First-principles data

Calculations on ordered Ga₀.₄Al₀.₆P(100) in C2 (17.3 Å thick layer) with r²SCAN yield a surface energy σ of 1.70 J/m^2.